DFT results

Q: What does DFT (r2SCAN) give for intermetallic Ca$_{8}$NiAu$_{2}$ (space group C2/m)?
A: The incompressibility is 28 GPa.